According to HSE06+SOC, In0.3125Al0.6875P/AlAs on GaAs(001) has a conduction band step from In0.3125Al0.6875P to AlAs of 0.135 eV, a valence band step from AlAs to In0.3125Al0.6875P of -0.250 eV, a calculated bandgap of In0.3125Al0.6875P of 2.087 eV and a calculated bandgap of AlAs of 1.971 eV.

According to HSE06+SOC, the interface of InP with ZnS0.3125Te0.6875 on a (110) InP substrate (remark: this method failed a lab check: barrier for electrons) has a conduction band step from InP to ZnS0.3125Te0.6875 of 0.532 eV.

According to HSE06+SOC, the interface of AlAs0.25P0.75 with AlAs0.5P0.5 on a (110) GaAs substrate has a conduction band step from AlAs0.25P0.75 to AlAs0.5P0.5 of 0.080 eV, a valence band step from AlAs0.5P0.5 to AlAs0.25P0.75 of -0.065 eV, a calculated bandgap of AlAs0.25P0.75 of 1.983 eV and a calculated bandgap of AlAs0.5P0.5 of 1.999 eV.

At the HSE06+SOC level, InAs0.75Sb0.25/AlAs0.1875Sb0.8125 on GaSb(001) shows a conduction band step from InAs0.75Sb0.25 to AlAs0.1875Sb0.8125 of 1.213 eV, a valence band step from AlAs0.1875Sb0.8125 to InAs0.75Sb0.25 of 0.169 eV, a calculated bandgap of InAs0.75Sb0.25 of 0.059 eV and a calculated bandgap of AlAs0.1875Sb0.8125 of 1.441 eV.